Calculated properties

Nb3Br8 (space group R-3m) by PBE+D3 → volume of the conventional unit cell (hexagonal axes, Z = 6) 1666 Å³, volume per atom 25.24 Å³
ZrRuNiAl (space group No. 216) by GGA-PBEsol → volume of the conventional unit cell 233.5 Å³, number of atoms in the cell 16
Mg2SeTe (space group No. 122) by vdW-DF-cx → volume of the conventional unit cell 485.2 Å³, number of formula units Z 4
SrAl2HfO6 (space group No. 155) by MACE-MPA-0+D3(BJ) (machine-learned potential) → volume of the conventional unit cell (hexagonal axes) 308.3 Å³, number of formula units Z 3
Fe5Pt2Pd2Ni (space group No. 99) by SevenNet-0 (machine-learned potential) → volume of the conventional unit cell 133.6 Å³, number of atoms in the cell 10
vacancy-ordered double perovskite cesium tellurium iodide by GGA-PBE → volume of the conventional unit cell 1768 Å³, number of formula units Z 4, volume per atom 49.12 Å³
Sr4CaPtHg2 (space group No. 69) by r²SCAN → volume of the conventional unit cell (Z = 8) 2163 Å³
Pb4CdS3Se2 (space group No. 160) by HSE03+SOC → volume of the conventional unit cell (hexagonal axes) 796.1 Å³, number of formula units Z 3